DFT results

1. SrCrZr₂N₄ (space group Cmcm, No. 63): r²SCAN volume of the conventional unit cell 420.2 Å³, number of atoms in the cell 32, volume per atom 13.13 Å³
2. Fe₂CoPd (space group P4/mmm, No. 123): PBE volume of the conventional unit cell (Z = 1) 51.08 Å³
3. HfV (space group P6̄m2, No. 187): MACE-MPA-0 (machine-learned potential) unit-cell volume 36.09 Å³, number of atoms in the cell 2
4. PtCu₆Al₇ (space group P2/m, No. 10): HSE06 conventional cell volume (14 atoms) 189.3 Å³, volume per atom 13.52 Å³
5. Ag₂CuPb (space group Pmn2₁, No. 31): PBE+D3 (remark: doubtful: it relaxed to a cell whose proportions differ from the given one's by over 8%) conventional cell volume 149.7 Å³, number of atoms in the cell 8, volume per atom 18.72 Å³
6. AlVO₄ (aluminium orthovanadate) (space group P1̄, No. 2): HSE06 volume of the conventional unit cell (Z = 6) 424.1 Å³
7. MgMo₃SeS₃ (space group P1, No. 1): r²SCAN cell volume V (Z = 2) 296.2 Å³
8. Ba₆Se₅ (space group C2/m, No. 12): PET-OMAD-S (machine-learned potential) cell volume V (22 atoms) 833.9 Å³, volume per atom 37.90 Å³
9. CsGeBiCl₆ (space group P312, No. 149): HSE06 cell volume 335.5 Å³, number of formula units Z 1
10. Mg₆ZnGa (space group Pm3̄, No. 200): r2SCAN+D3(BJ) unit cell volume 157.1 Å³, number of atoms in the cell 8, volume per atom 19.64 Å³
11. PbTiO2S (space group P4/mmm): r²SCAN unit cell volume (5 atoms) 76.68 Å³
12. Mn₂Fe₂Hg₉ (space group I4̄3m, No. 217): PBE unit cell volume 1047 Å³, number of atoms in the cell 52